First-principles data

rhombohedral IrRuMg2O6 (No. 146) by DFT-r2SCAN => magnetic moment per formula unit 0.00 μB
cubic WYBaNaO6 (No. 216) by DFT-r2SCAN => magnetic moment per formula unit 0.00 μB